Calculated properties

Calculations on 1L-ScOBr/1L-ZrSeS with HSE06 with r²SCAN's spin-orbit shift yield a computed band gap E_g of ZrSeS of 1.38 eV and a computed band gap E_g of ScOBr of 4.83 eV.